First-principles data

TiMn4Al3 (P4/mmm)
functional: r²SCAN
average Bader charge of Ti: 1.07 e
average Bader charge of Mn: -0.63 e
average Bader charge of Al: 0.49 e

NaClF6 (R-3m)
functional: BEEF-vdW
volume: 15.1 Å^3/atom

MoFeRh2 (I4/mmm)
functional: r²SCAN
magnetic moment per atom: 0.69 μB per atom

Ni0.125Zn0.875TiO3 (R-3), random alloy
functional: r2SCAN+U
mass density: 5.17 g/cc
volume in excess of the Vegard's law prediction: 0.0 %

Mo4Cu (I4/m), on the lattice of Mo4Ag
functional: r²SCAN
average nearest-neighbor distance: 2.697 Å
mean distance between the copper site and the 14 closest atoms: 2.936 Å

BeHgS2 (Pmc21)
functional: r²SCAN
ε_∞ (isotropic average): 6.630
orientationally averaged refractive index in the long-wavelength limit: 2.575

ScRh3 (Pm-3m)
functional: HSE
lowest zone-centre optic mode frequency (negative when imaginary): 167.7 cm^-1

MgZn4S5 (P3m1), gadolinium on the zinc site (Gd_{Zn}), site 1b at 1/3 2/3 0.1
functional: HSE
remark: further charges may be stable; 4f levels left out
E(+/0) - E_VBM: 3.40 eV
donor ionization energy (+/0): 0.05 eV

Sr3Cu4Sn4 (I-43m)
functional: r²SCAN
enthalpy of formation: -0.34 eV per atom

Ba3CaPd8 (R3m)
functional: r²SCAN
mean Ba Bader volume: 23.0 Å3
mean Ca Bader volume: 14.0 Å3
mean Pd Bader volume: 20.9 Å3

Sn5S6 (C2/m)
functional: r2SCAN+rVV10
Pugh's ratio B/G: 2.03
P-wave velocity V_P: 3.79 km/s
shear-wave speed c_s: 2.07 km/s
Debye-averaged speed of sound: 2.31 km/s
Debye temperature θ_D: 237 K
minimum lattice thermal conductivity: 0.53 W/m·K

Y7PBr12 (R-3)
functional: r2SCAN+rVV10
distance to the convex hull: 3 meV/atom
cohesive energy (E_coh): 4.55 eV per atom
mass density: 4.58 g/cc